HSE06 + spin-orbit coupling gives positive charge carriers (holes) in Ag4 Se4 Zr1 (I-42m, No. 121) an absolute Seebeck coefficient S(T = 600 K) at doping level N = 1e+18 cm⁻³ of 692 μV/K, an absolute Seebeck coefficient S(T = 600 K) at doping level N = 1e+19 cm⁻³ of 494 μV/K, an absolute Seebeck coefficient S(T = 600 K) at doping level N = 1e+20 cm⁻³ of 300 μV/K and an absolute Seebeck coefficient S(T = 600 K) at doping level N = 1e+21 cm⁻³ of 131 μV/K.
r2SCAN meta-GGA predicts that Ba1 Mg1 Zn1 (P21/c, No. 14) has a Bader volume averaged over Ba sites of 32.8 Å^3, a Bader volume averaged over Mg sites of 19.3 Å^3 and a Bader volume averaged over Zn sites of 42.2 Å^3.
r²SCAN+rVV10 with dielectric-dependent hybrid r²SCAN band edges predicts that F-43m ZnTe(110) on I-42d CuAlTe2(110) has a barrier height for holes going from the film to the substrate of -0.32 eV.
r²SCAN+rVV10 gives SiO2(001) (P41212) on top of Ge(111), lattice match 2 an ideal work of separation (W_sep) of 1.54 J m-2, a smallest cross-interface atomic separation of 1.77 Å and a dipole potential step across the interface of 4.06 eV.
r2SCAN meta-GGA gives LiNbO3-type zinc metagermanate (R3c, No. 161) (uniaxial [11-20] strain of +2%) a lowest Γ-point phonon frequency excluding acoustic modes (imaginary reported as negative) of 123.7 cm-1, an average high-frequency dielectric constant of 4.340 and a mean long-wavelength refractive index of 2.083.
r2SCAN meta-GGA predicts that In4AlAs5 (I-4) has a volume per atom of 27.2 Å³ per atom.
MACE-MPA-0 (machine-learned potential) gives Pd7Ge4 (Imm2) a lowest Γ-point phonon frequency excluding acoustic modes (imaginary reported as negative) of 49.89 cm-1.
r2SCAN meta-GGA predicts that Au3 In1 La3 Mg2 (Amm2, No. 38) has an unscreened intraband plasma energy of 3.18 eV, a smallest principal value of unscreened ħω_p of 2.32 eV, a first (lowest) plasmon energy of 11.44 eV, a −ε′/ε″ (633 nm) of 0.33, an absorptance averaged over the solar spectrum in the opaque limit of 39 % and a daylight transmittance of a 10 nm film of 26 %.
r²SCAN+rVV10 gives AgInO2(01-12) on top of Ga2Te5(101) an ideal work of separation (W_sep) of 0.81 J m-2, a smallest cross-interface atomic separation of 1.90 Å and a dipole potential step across the interface of -0.30 eV.
GGA-PBEsol predicts that Cu1 Ru5 (P-62m, No. 189) (lattice fixed to that of Ru5Pt) has a ρ_ph(300 K) in the ab plane of 33.40 μΩ cm, a 300 K lattice-scattering resistivity along c of 25.91 μΩ cm, a λ_ep of 0.452 and an electronic mean free path at T = 300 K of 3.883 nm.
HSE06 hybrid DFT gives Ni3 Pd8 Pt1 (P1, No. 1) (uniaxial [100] strain of -0.8%) a magnetic moment of 0.53 μB/atom.
r2SCAN meta-GGA gives Si7 Y4 (C2/m, No. 12) a C46 of 5.0 GPa.
r2SCAN meta-GGA gives In3 Mg4 Ni2 (C2/m, No. 12) a real part of the dielectric function at 633 nm of -4.2 and an imaginary part of the dielectric constant at a wavelength of 633 nm of 21.
r²SCAN+rVV10 predicts that Ba2ScBi2 (Ibam) (remark: metallic, and in good metals electrons carry most of the heat) has a B/G of 2.38, a compressional wave velocity of 2.85 km s⁻¹, a transverse speed of sound of 1.48 km s⁻¹, a Debye velocity of 1.66 km s⁻¹, a θ_D of 144 K and a κ_min of 0.28 W/mK.
r2SCAN meta-GGA gives low-temperature Ru2Ge3 a r2SCAN phonon thermal conductivity in the a direction at 300 K from Boltzmann transport theory of 2.33 W/mK, a phonon thermal conductivity along b at 300 K from r²SCAN Boltzmann transport calculations of 2.54 W/mK, a κ_ph ∥ c (300 K, BTE, r2SCAN) of 3.19 W/mK, a thermal-conductivity-weighted median phonon mean free path at 300 K from r2SCAN BTE calculations of 28.7 nm, an isotopically pure average lattice thermal conductivity at 300 K (r2SCAN, BTE) of 2.77 W/mK and a four-phonon scattering fraction for heat-carrying modes at 300 K from the Boltzmann transport equation with r2SCAN of 7.7 %.
r2SCAN meta-GGA predicts that Cl3 F2 Rb3 Tl2 (I4/mmm, No. 139) has a r2SCAN gap without SOC of 4.29 eV.
r²SCAN+U gives Mn2 Ni1 O6 (P-31m, No. 162) (at 600 kelvin) a frequency at 50% cumulative lattice thermal conductivity for 100 nm grains of 129 cm-1 and a frequency at 90% cumulative lattice thermal conductivity for 100 nm grains of 306 cm-1.
r2SCAN meta-GGA gives zirconium(IV) molybdate (Pmn21, No. 31) a bulk modulus B of 58 GPa. Measurements on ZrMo2O8 (α, P-31c) find a bulk modulus of 17 GPa.
HSE06 + spin-orbit coupling predicts that positive charge carriers (holes) in rhombohedral cadmium titanium oxide has an absolute Seebeck coefficient S(T = 600 K) at doping level N = 1e+18 cm⁻³ of 837 μV/K, an absolute Seebeck coefficient S(T = 600 K) at doping level N = 1e+19 cm⁻³ of 639 μV/K, an absolute Seebeck coefficient S(T = 600 K) at doping level N = 1e+20 cm⁻³ of 441 μV/K and an absolute Seebeck coefficient S(T = 600 K) at doping level N = 1e+21 cm⁻³ of 243 μV/K.
r2SCAN meta-GGA gives Ba2 Sn1 Zn3 (Fmmm, No. 69) a distance between nearest zinc atoms of 2.59 Å, a nearest-neighbour Zn–Sn distance of 2.71 Å and a nearest-neighbour Ba–Zn distance of 3.47 Å.
HSE06 hybrid DFT gives ZnC4N6 (Pnma) a calculated direct band gap of 6.13 eV and a calculated band gap in the presence of spin-orbit coupling of 6.10 eV.
r2SCAN meta-GGA gives Sb1 Ti1 V1 (I4/mmm, No. 139) an average interband ε₂ between 800 and 2500 nm of 34.
r2SCAN meta-GGA gives S2 Sb1 Sc4 (Cmcm, No. 63) an imaginary part of the interband dielectric function at 3 eV of 6.1 and an imaginary part of the interband dielectric function at 5 eV of 6.1.
r²SCAN with HSE06 band edges gives a Ta monovacancy (VTa) in Nd1 O6 Sr2 Ta1 (P21/c, No. 14) a number of unpaired electrons in the +3 charge state of 2, a number of unpaired electrons in the +2 charge state of 1, a number of unpaired electrons in the +1 charge state of 0.00, a number of unpaired electrons in the 0 charge state of 1, a number of unpaired electrons in the -1 charge state of 0.00 and a number of unpaired electrons in the -3 charge state of 0.00.
r²SCAN+U predicts that Al1 Fe1 Mg30 O32 (P4/mmm, No. 123) has a calculated E_gap of 1.41 eV.
HSE06 hybrid DFT predicts that Ge1 O4 Ti1 (P2/c, No. 13) has a calculated E_gap of 3.94 eV.
HSE06 hybrid DFT predicts that potassium gallium sulfate (C2/m, No. 12) has a calculated direct band gap of 6.89 eV and a calculated band gap in the presence of spin-orbit coupling of 6.79 eV.
r2SCAN meta-GGA predicts that Al2 Co3 Mo3 (R32, No. 155) (at 8 gigapascals) has a change in cell volume of -3.377 %.
r2SCAN meta-GGA predicts that Lu on AlP(001) has an interfacial energy σ of -1.35 J m-2.
r²SCAN+D3(BJ)-ATM predicts that Sc on the Pt site (Sc_Pt) (site 2 of 2) in TiAl3-type VPt3 (on 1 of 27 sublattice sites) has a N(E) within ~0.4 eV of E_F of 0.770 states/eV per atom, a spin polarization near the Fermi level of 41.21 %, a total magnetization of the cell of 10.24 Bohr magnetons and a highest spin moment of any atom of 1.531 Bohr magnetons.
r2SCAN meta-GGA gives As1 O8 V1 Y2 (I-4m2, No. 119) a C11 of 251 GPa, a C12 of 45.0 GPa, a C13 of 91.1 GPa, a C33 of 326 GPa, a C44 of 57.0 GPa and a C66 of 18.5 GPa.
HSE06 hybrid DFT gives ilmenite-type NaMgCl3 an ε_inf of 2.57, a refractive index of 1.60, a birefringence δ of 0.016, a reflectance R (hν < E_g) of 0.054 and a clamped-ion polarisability of 9.34 Å³ per formula unit. Experimentally, NaMgCl3 (phase not stated) has a refractive index of 1.604 (at 589 nm, middle principal value).